We ran hybrid DFT (HSE06) on CuAl2O4 (No. 8) and found that its calculated least direct gap is 0.55 eV. When Mg3ZnSe4 (P-43m) (at 10 GPa) is calculated with DFT (r2SCAN), the lowest optical phonon at the zone centre (negative if imaginary) is 52.01 cm⁻¹, the mean electronic relative permittivity is 4.752, the long-wavelength refractive index (mean over directions) is 2.180 and the birefringence (extraordinary less ordinary index) is 0.000.